{"compound": "monoclinic CuO₁₄P₄Sc₂", "space_group": "P2₁/c", "method": "r2SCAN", "net moment [μB/formula unit]": 1.00}
{"compound": "rhombohedral NpRu₂Zn", "space_group": "R3̄m", "method": "PBE", "total magnetic moment per formula unit [μB]": 2.54}
{"compound": "InTa2S4", "space_group": "R-3m", "method": "r²SCAN+rVV10", "magnetic moment [μB/formula unit]": 0.00}
{"compound": "orthorhombic O₅Sr₂Zn₃", "space_group": "Immm", "method": "r2SCAN", "magnetic moment [μB/formula unit]": 0.00}
{"compound": "tetragonal FeGa₅U", "space_group": "I4/mmm", "method": "r2SCAN", "remark": "another spin order may be lower", "total magnetic moment per formula unit [μB]": 0.92}
{"compound": "tetragonal Fe₂Pd₃Zn", "space_group": "P4/mmm", "method": "r2SCAN", "remark": "another spin order may be lower", "total spin moment [μB/formula unit]": 7.10}
{"compound": "RbIn3O5", "space_group": "Pnma", "method": "r2SCAN", "net moment [μB/formula unit]": 0.00}
{"compound": "Mg2Ag6In", "space_group": "P42/mnm", "method": "PBEsol", "total spin moment per formula unit [μB]": 0.00}
{"compound": "orthorhombic As₂S₂Sr₅", "space_group": "Pnma", "method": "r2SCAN", "total magnetization [μB per formula unit]": 0.00}
{"compound": "L12 FeNi₃", "method": "rVV10", "magnetic moment [μB per formula unit]": 4.78}
{"compound": "orthorhombic BeCN₂", "space_group": "Pbcm", "method": "r2SCAN", "magnetic moment per formula unit [μB]": 0.00}
{"compound": "cubic AsFe₃", "space_group": "Pm3̄m", "method": "SOGGA", "total spin moment per formula unit [μB]": 6.10}
{"compound": "MnPO4", "space_group": "Cmcm", "method": "PBEsol", "total spin moment per formula unit [μB]": 4.00}
{"compound": "hexagonal Mn₂Ta", "space_group": "P6₃/mmc", "method": "HSE06", "remark": "in its own antiferromagnetic order", "magnetic moment [μB per formula unit]": 0.00}
{"compound": "BiTeS4", "space_group": "P2/m", "method": "rev-vdW-DF2", "total magnetic moment [μB/formula unit]": 0.00}
{"compound": "tetragonal CoFeGeRu", "space_group": "P4/nmm", "method": "r2SCAN", "net magnetic moment [μB/formula unit]": 5.02}